We ran r²SCAN on Y2ScHfN4 in P2/m and found that its unscreened free-carrier plasma energy ħω_p is 5.01 eV, its minimum principal-axis bare plasma energy ħω_p,min is 4.87 eV, its lowest plasmon energy is 1.84 eV, its onset of interband transitions is 0.55 eV, its transparency window width above the plasmon energy is 0.79 eV and its fraction of incident sunlight absorbed by an opaque specimen is 48 %. When ZrTiCu in P4/mmm is calculated with r²SCAN, the unscreened free-carrier plasma energy ħω_p is 3.01 eV, the minimum principal-axis bare plasma energy ħω_p,min is 2.22 eV, the lowest plasmon energy is 14.59 eV, the plasmonic quality factor −ε_1/ε_2 at 633 nm is 0.17, the fraction of incident sunlight absorbed by an opaque specimen is 38 % and the daylight transmittance of a 10 nm film is 17 %. We ran r²SCAN on AuRhSnSe3 in Cmcm and found that its unscreened free-carrier plasma energy ħω_p is 1.89 eV, its minimum principal-axis bare plasma energy ħω_p,min is 1.39 eV, its lowest plasmon energy is 16.83 eV, its fraction of incident sunlight absorbed by an opaque specimen is 54 %, its daylight transmittance of a 10 nm film is 31 % and its spectral width of the indefinite-permittivity range is 0.00 eV. When Pd5GeP in P4/mmm is calculated with r²SCAN, the unscreened free-carrier plasma energy ħω_p is 4.16 eV, the minimum principal-axis bare plasma energy ħω_p,min is 4.03 eV, the lowest plasmon energy is 16.45 eV, the plasmonic quality factor −ε_1/ε_2 at 633 nm is 0.06, the fraction of incident sunlight absorbed by an opaque specimen is 41 % and the daylight transmittance of a 10 nm film is 18 %. We ran r²SCAN on Ti3TaNi2 in P4/mmm and found that its unscreened free-carrier plasma energy ħω_p is 3.73 eV, its minimum principal-axis bare plasma energy ħω_p,min is 3.08 eV, its lowest plasmon energy is 17.06 eV, its plasmonic quality factor −ε_1/ε_2 at 633 nm is 0.31, its fraction of incident sunlight absorbed by an opaque specimen is 38 % and its daylight transmittance of a 10 nm film is 28 %. When Sc6GeSb2Te3 in C2/m is calculated with r²SCAN, the unscreened free-carrier plasma energy ħω_p is 3.32 eV, the minimum principal-axis bare plasma energy ħω_p,min is 3.05 eV, the lowest plasmon energy is 16.15 eV, the fraction of incident sunlight absorbed by an opaque specimen is 60 %, the daylight transmittance of a 10 nm film is 36 % and the spectral width of the indefinite-permittivity range is 0.00 eV. When Y2IrSe in R-3m is calculated with r²SCAN, the unscreened free-carrier plasma energy ħω_p is 4.00 eV, the minimum principal-axis bare plasma energy ħω_p,min is 3.83 eV, the lowest plasmon energy is 12.98 eV, the fraction of incident sunlight absorbed by an opaque specimen is 57 %, the daylight transmittance of a 10 nm film is 39 % and the spectral width of the indefinite-permittivity range is 0.00 eV. We ran r²SCAN on Pt2PdSn in P4/mmm and found that its unscreened free-carrier plasma energy ħω_p is 2.36 eV, its minimum principal-axis bare plasma energy ħω_p,min is 2.13 eV, its lowest plasmon energy is 19.55 eV, its plasmonic quality factor −ε_1/ε_2 at 633 nm is 0.05, its fraction of incident sunlight absorbed by an opaque specimen is 40 % and its daylight transmittance of a 10 nm film is 13 %. When LaYPd2 in Amm2 is calculated with r²SCAN, the unscreened free-carrier plasma energy ħω_p is 4.20 eV, the minimum principal-axis bare plasma energy ħω_p,min is 3.40 eV, the lowest plasmon energy is 11.06 eV, the fraction of incident sunlight absorbed by an opaque specimen is 45 %, the daylight transmittance of a 10 nm film is 32 % and the spectral width of the indefinite-permittivity range is 0.00 eV. We ran r²SCAN on Hf2TaNb5 in I4/mmm and found that its unscreened free-carrier plasma energy ħω_p is 6.43 eV, its minimum principal-axis bare plasma energy ħω_p,min is 5.20 eV, its lowest plasmon energy is 13.04 eV, its plasmonic quality factor −ε_1/ε_2 at 633 nm is 0.74, its fraction of incident sunlight absorbed by an opaque specimen is 32 % and its daylight transmittance of a 10 nm film is 35 %. When Ta4SiSb2 in I4/mcm is calculated with r²SCAN, the unscreened free-carrier plasma energy ħω_p is 3.29 eV, the minimum principal-axis bare plasma energy ħω_p,min is 2.63 eV, the lowest plasmon energy is 20.29 eV, the fraction of incident sunlight absorbed by an opaque specimen is 47 %, the daylight transmittance of a 10 nm film is 19 % and the spectral width of the indefinite-permittivity range is 0.00 eV. We ran r²SCAN on Mg4Au2In5 in P2/m and found that its unscreened free-carrier plasma energy ħω_p is 6.47 eV, its minimum principal-axis bare plasma energy ħω_p,min is 5.85 eV, its lowest plasmon energy is 10.95 eV, its plasmonic quality factor −ε_1/ε_2 at 633 nm is 1.7, its fraction of incident sunlight absorbed by an opaque specimen is 16 % and its daylight transmittance of a 10 nm film is 18 %.